First-principles data

crystal  symmetry  functional  ΔEf [eV/atom]
CaCuScTe2Se  Cmcm  r2SCAN  -1.4